bismuth niobium selenide (BiNbSe4) [P-6m2]; LDA; unit cell volume 142.6 Å³; number of formula units Z 1
BN5Zr3 [P-62m]; r²SCAN; unit-cell volume 314.6 Å³; number of formula units Z 3
MgAg2Cu intermetallic [Fmmm]; SevenNet-l3i5 (machine-learned potential); unit cell volume 264.3 Å³; number of atoms in the cell 16; volume per atom 16.52 Å³
hexagonal cadmium selenide; r²SCAN; unit cell volume 115.7 Å³; number of formula units Z 2
TaV2C [P63/mmc]; HSE06; volume of the unit cell (Z = 2) 100.3 Å³
magnesium cadmium zinc oxide (MgCd2Zn3O6) [Cm]; r²SCAN+D3(BJ)-ATM; cell volume V 313.6 Å³; number of formula units Z 2
BeHg3S3Te [Amm2]; mBEEF; unit cell volume (Z = 2) 399.5 Å³
BeH2 (beryllium hydride) [C222]; HSE06; unit-cell volume 138.2 Å³; number of formula units Z 6